First-principles data

MoZr3N6 (P4_2/nnm) by r2SCAN → mean atomic volume 13.7 Å3/atom
Y3Au3Bi4 (I-43d), C on Bi's site, in the growth that favours it most by r²SCAN+rVV10 with HSE06 band edges → defect formation energy at the valence band maximum (q = +1) 4.22 eV, defect formation energy at the valence band maximum (q = 0) 4.43 eV, defect formation energy at the valence band maximum (q = -1) 4.71 eV
ZnMgScLa (P4mm) by r2SCAN → product of resistivity and electron mean free path along the least favourable axis 23.8 ×10⁻¹⁶ Ω m², transport spin polarization P_t -34 %
alpha-dicobalt silicide, Zn incorporated on the Co sublattice (site 2 of 2), 1 out of 16 by r2SCAN → DOS near E_F (about ±0.4 eV) 0.554 states/eV per atom, degree of spin polarisation around E_F -27.02 %, net spin magnetization integrated over the cell 10.45 Bohr magnetons, highest spin moment of any atom 1.193 Bohr magnetons
ordered Rb3OBr0.5Cl0.5 (Cmmm) by r²SCAN+rVV10 → average Bader charge of Rb 0.79 e, average Bader charge of O -1.52 e, average Bader charge of Br -0.84 e, average Bader charge of Cl -0.87 e
V2ZrK2O8 (P-3) by r2SCAN → density of states effective mass for electrons 4.7 m_0, effective density of states in the conduction band at 300 K 2.6e+20 cm^-3, gap to the next-higher conduction band 0.00 eV, effective mass (holes) 12 m_0, density of states effective mass of holes 21 m_0, effective density of states in the valence band at 300 K 2.4e+21 cm^-3
GaCoY2C (P4/mmm) by r2SCAN → EFG V_zz (Y) -13.3 ×10²¹ V/m², η_Q(Y) 0.29, EFG V_zz (Co) -10.6 ×10²¹ V/m², η_Q(Co) 0.00, absolute value of the nuclear quadrupole coupling constant of cobalt 107 MHz, frequency of the uppermost Co NQR line 23.0 MHz
SnCa3F2 (Cmcm), Na incorporated on the Ca sublattice (4-fold site), 1 out of 12 by r2SCAN → cell parameter a 9.024 Å, lattice constant b 11.39 Å, unit-cell edge length c 5.328 Å, mean distance between the dopant and its 4 nearest neighbours 2.302 Å, volumetric strain based on volume per atom -0.169 %
film of InGaAs2(112) [P-4m2] [zincblende (110)] on Cu3NbSe4(110) [P-43m] by r²SCAN+rVV10 with HSE06 band edges → valence band discontinuity ΔE_v (positive if higher in the film) 0.73 eV, conduction band discontinuity ΔE_c (positive if higher in the film) -0.86 eV
ordered Ga0.5Al0.5N (P3m1), +2.4% (10-10) biaxial strain by GLLB-SC → theoretical smallest direct gap 3.983 eV
Sn2In3PtSr3 (P-62m), +1% [0001] uniaxial strain, lateral dimensions fixed by r2SCAN → DOS near E_F (about ±0.2 eV) 0.374 states/eV per atom
ordered ZnSn0.5Ge0.5N2 (Pmn2_1) by r2SCAN → shear elastic modulus 85 GPa, tensile modulus 217 GPa